Simulation summary

| Crystal | Symmetry | Theory | Result |
|---|---|---|---|
| Ba4Se3S | Pm-3m | PET-OMAD-S (machine-learned potential) | unit cell volume 276.0 Å³; number of formula units Z 1; volume per atom 34.50 Å³ |
| ordered SrHf0.5Zr0.5O3 | P4/mmm | PBE+D3(BJ) | unit cell volume 141.8 Å³; number of atoms in the cell 10 |